Calculated properties

compound & space group & system & theory & remark & result \\
\hline
Th$_{5}$GeSe$_{4}$ & No. 71 & - & r2SCAN+rVV10 & - & optical dielectric constant (real part, 633 nm) -4.5; ε″(633 nm) 6.0 \\
Cd$_{12}$Ge$_{17}$B$_{8}$O$_{58}$ & No. 81 & - & PBE0 & - & calculated direct band gap 4.78 eV \\
ZrSe$_{2}$S & No. 11 & calculated at 600 K & r2SCAN+rVV10 & - & lattice thermal conductivity (k$_{L}$) 1.3 W/m-K; κ$_{L}$ (isotopically pure) 1.3 W/m-K; lattice thermal conductivity including grain-boundary scattering (100 nm grains) 1.2 W/m-K; lattice thermal diffusivity (D$_{lat}$) 0.73 mm²/s; isochoric heat capacity per unit volume 1.79 MJ/(m³ K); heat-capacity-weighted anharmonic linewidth (% of frequency) 7.5 \\
Rb4Th2(P2Se6)3 & P-1 & Th vacancy, site 2i at 0.19 0.78 0.28 & r2SCAN+rVV10 with HSE06 band edges & further charges may be stable & ZPL (e⁻ capture at q = -1) 1.22 eV; reorganisation energy λ for electron capture by a centre of charge -1 0.45 eV; mean energy of the phonons coupled to electron capture by a center of charge -1 23 meV; lower limit of the Huang-Rhys parameter for electron capture at q = -1 19.3; classical electron capture barrier for charge state -1 0.33 eV; E$_{em}$ (radiative e⁻ capture, initial charge -1) 0.77 eV \\
LiAgAu$_{2}$Ti$_{2}$O$_{6}$ & No. 63 & - & r²SCAN & - & calculated VBM–CBM gap 1.2 eV \\
K2TlCrBr6 & P21/c & - & r2SCAN+U+rVV10 & - & volume per atom 32 Å^3/atom \\
YPtAu2 & I4/mmm & - & r²SCAN & - & mean imaginary part of the interband dielectric function from 800 to 2500 nm 16 \\
MgAl$_{2}$Se$_{4}$ & No. 82 & - & r2SCAN+rVV10 & - & calculated VBM–CBM gap 3.3 eV \\
BiMnIn$_{2}$Se$_{6}$ & No. 15 & - & r2SCAN+rVV10 & - & volume per atom 27 Å^3/atom \\
Cs$_{3}$Sc$_{3}$Ti$_{2}$S$_{10}$ & No. 8 & - & rev-vdW-DF2 & - & density 3.34 g/cm^3; formation energy with respect to competing phases 33 meV per atom \\
V$_{4}$CrFe & No. 123 & - & r²SCAN & - & lowest zone-center optical phonon frequency (negative if imaginary) 113.9 cm⁻¹ \\
Cu$_{2}$GaAlS$_{4}$ & No. 82 & - & r²SCAN & - & root-mean-square displacement of Cu along one axis at 298 K 0.118 Å; root-mean-square displacement of Ga along one axis at 298 K 0.089 Å; root-mean-square displacement of Al along one axis at 298 K 0.088 Å; root-mean-square displacement of S along one axis at 298 K 0.087 Å \\
YInWO$_{6}$ & No. 102 & - & r2SCAN shifted to the HSE06 gap & - & direct optical absorption onset E$_{onset}$ at 1 μm⁻¹ 4.27 eV; calculated offset of the absorption onset above the band gap 0.40 eV; direct optical absorption onset E$_{onset}$ at 10 μm⁻¹ 4.82 eV; α$_{direct}$ at λ = 589 nm 0.00 per μm; ideal solar cell efficiency η (thickness L = 0.5 μm, direct absorption) 0.0 % \\
X1-LSO & - & calculated at 300 K & r²SCAN & - & median mean free path of heat-carrying phonons 47 nm; median v$_{g}$ (heat carriers) 2.7 km/s; median lifetime of heat-carrying phonons 16 ps \\
RbPaTe$_{2}$Cl & No. 11 & - & r2SCAN+rVV10 & - & average Bader volume of Rb 29.3 Å^3; average Bader volume of Pa 22.9 Å^3; average Bader volume of Te 49.8 Å^3; average Bader volume of Cl 37.0 Å^3 \\
Cu$_{2}$PdSe$_{4}$ & No. 74 & - & r²SCAN & - & Im ε$_{inter}$ at ħω = 3 eV 6.3; Im ε$_{inter}$ at ħω = 5 eV 3.1 \\